MACE-MPA-0 (machine-learned potential) predicts that strontium calcium bismuth oxide (Sr₂Ca₃Bi₂O₂) (space group P-4m2, No. 115) has a conventional cell volume (Z = 1) of 243.2 Å³ and a volume per atom of 27.02 Å³.

r2SCAN+U gives VSbO₅ (space group C2/c, No. 15) a conventional cell volume (Z = 4) of 386.1 Å³.

PET-OMAD-S (machine-learned potential) predicts that LuTeH (space group P-6m2) has a conventional cell volume (3 atoms) of 53.55 Å³.

rev-vdW-DF2 gives HfTe5 (space group Cmcm) a conventional cell volume of 799.7 Å³ and a number of formula units Z of 4.

PET-OMAD-S (machine-learned potential) predicts that potassium tantalum oxide (KTaO₃) (space group Cmmm, No. 65) has a conventional cell volume of 266.0 Å³ and a number of formula units Z of 4.

optB88-vdW predicts that In₄NP₃ (space group Pmm2, No. 25) has a conventional cell volume of 191.4 Å³, a number of formula units Z of 1 and a volume per atom of 23.93 Å³.

r2SCAN+rVV10 predicts that Mg2(SO4)S (space group Imma) has a conventional cell volume of 454.7 Å³, a number of atoms in the cell of 32 and a volume per atom of 14.21 Å³.

r²SCAN gives the Ni-Au-Zn compound NiAu₂Zn (space group P4mm, No. 99) a conventional cell volume of 58.60 Å³, a number of formula units Z of 1 and a volume per atom of 14.65 Å³.

r²SCAN gives hafnium niobium silicide (HfNbSi₂) (space group I4/mmm, No. 139) a conventional cell volume of 271.5 Å³ and a number of atoms in the cell of 16.

HSE12 predicts that the Ta-V-Rh-Ni compound Ta₃V₃RhNi (space group R3, No. 146) has a conventional cell volume (hexagonal axes, 24 atoms) of 353.6 Å³.

r²SCAN gives Sr2PdZn3Sn4 (space group P-4m2) a conventional cell volume (Z = 1) of 240.5 Å³.

HSE06 predicts that ordered Mg₀.₅Zn₀.₅S (space group Pna2₁, No. 33) has a conventional cell volume of 341.3 Å³, a number of atoms in the cell of 16 and a volume per atom of 21.33 Å³.

r2SCAN+D4 predicts that rutile-type CoF₂ has a conventional cell volume (Z = 2) of 68.88 Å³.

CHGNet 0.3.0+D3(BJ) (machine-learned potential) gives Ga₂TeSe (space group R3m, No. 160) a conventional cell volume (hexagonal axes) of 316.5 Å³, a number of formula units Z of 3 and a volume per atom of 26.37 Å³.

r²SCAN gives CsGaSi₃As₄ (space group Cm, No. 8) a conventional cell volume (Z = 2) of 511.6 Å³.

r²SCAN predicts that BaSr2In3Sn3H3 (space group R3) has a conventional cell volume (hexagonal axes, 36 atoms) of 918.7 Å³.

BLYP gives the Ca-Pt-Zn compound Ca₂PtZn (space group Amm2, No. 38) a conventional cell volume (8 atoms) of 206.1 Å³.

r²SCAN predicts that tantalum beryllium boride (TaBe₂B₅) (space group P-4m2, No. 115) has a conventional cell volume of 61.12 Å³ and a number of atoms in the cell of 8.

r2SCAN+rVV10 predicts that hafnium telluride (Hf₂Te) (space group C2/m, No. 12) has a conventional cell volume of 568.6 Å³ and a number of formula units Z of 8.

PET-OMat-S (machine-learned potential) predicts that TaSbS₅ (space group I4mm, No. 107) (remark: doubtful: it relaxed to a cell whose proportions differ from the given one's by over 8%) has a conventional cell volume of 573.1 Å³, a number of atoms in the cell of 14 and a volume per atom of 40.93 Å³.

r²SCAN predicts that TiP-type HfP has a conventional cell volume (Z = 4) of 143.7 Å³.

optB86b-vdW predicts that Ga₂AlNSb₂ (space group Imm2, No. 44) has a conventional cell volume of 257.3 Å³ and a number of atoms in the cell of 12.

r²SCAN predicts that Sc2GeTe (space group R-3m) has a conventional cell volume (hexagonal axes, Z = 3) of 280.8 Å³.

revTPSS gives rock-salt TiC (space group Fm-3m, No. 225) a conventional cell volume (8 atoms) of 80.73 Å³ and a volume per atom of 10.09 Å³.

HSE06 predicts that the Pt-Cd-Ag compound PtCd₂Ag₂ (space group Cm, No. 8) has a conventional cell volume (Z = 2) of 179.9 Å³ and a volume per atom of 17.99 Å³.

r²SCAN predicts that the Li-Mg-Ag compound LiMgAg₃ (space group P2₁/m, No. 11) has a conventional cell volume (10 atoms) of 170.5 Å³ and a volume per atom of 17.05 Å³.

PET-OMAD-S (machine-learned potential) gives MoW2 (space group I4/mmm) a conventional cell volume of 93.46 Å³ and a number of formula units Z of 2.

LAK predicts that the Ta-Al compound TaAl₃ (space group Cmmm, No. 65) has a conventional cell volume of 131.3 Å³, a number of formula units Z of 2 and a volume per atom of 16.42 Å³.

r²SCAN gives InAl₂NP₂ (space group Cm, No. 8) a conventional cell volume (Z = 2) of 216.1 Å³.

r2SCAN+U predicts that RbAgFeF6 (space group Cccm) has a conventional cell volume (Z = 4) of 581.8 Å³.

r²SCAN gives cesium rhodium gold germanide (CsRhAuGe₂) (space group F222, No. 22) a conventional cell volume of 525.0 Å³ and a number of atoms in the cell of 20.

r2SCAN0 predicts that uranium silicide (USi₃) (space group Pm-3m, No. 221) has a conventional cell volume of 66.24 Å³ and a number of formula units Z of 1.